DFT results

## Au₆La₂Si₃ (space group P-62m)
r2SCAN results
theoretical electronic band gap Eg with SOC included: 0.00 eV

## GdNi2O4 (space group Fd-3m)
Meep, on r²SCAN results
polarization extinction ratio (PER) of the wire grid at 365 nm: 7.0 dB
transmittance of the wire-grid polariser at a wavelength of 365 nm: 77 %

## rocksalt titanium carbide (space group Fm-3m)
GFN1-xTB (tight binding) results
remark: without LO-TO splitting
top zone-centre optical mode: 381 1/cm

## skutterudite cobalt triarsenide, As-site S (S_As), growth conditions giving the lowest defect formation energy
r²SCAN with HSE06 band edges results
remark: further charges may be stable
energy of defect formation with the Fermi level at the gap centre: 0.99 eV

## CuMnHfS4 (space group Imma)
r2SCAN results
root mean square displacement (RMSD) of Hf along the crystallographic a axis at 298 K: 0.084 Å
rms vibrational amplitude of Hf in the b direction at 298 K: 0.098 Å
rms displacement of Hf along c at 298 K: 0.105 Å
root mean square displacement (RMSD) of S along the crystallographic a axis at 298 K: 0.087 Å
rms vibrational amplitude of S in the b direction at 298 K: 0.088 Å
rms displacement of S along c at 298 K: 0.097 Å

## Sr₂NO₆H₃ (space group P-62m)
r2SCAN results
in-plane electron effective mass m*ab: 3.2 m_e
me*[001]: 2.9 m_e

## CuAgF₆ (space group R-3), temp. 300 K
r2SCAN results
phonon frequency at which cumulative κ_lat reaches 50% of the total: 60 1/cm
phonon frequency at which cumulative κ_lat reaches 90% of the total: 164 1/cm

## chalcopyrite magnesium silicon phosphide, Si-site Ni (Ni_Si), 1 out of 16
DSH results
total spin moment ms of the cell: 2 μB
maximum site-projected spin moment: 1.655 μB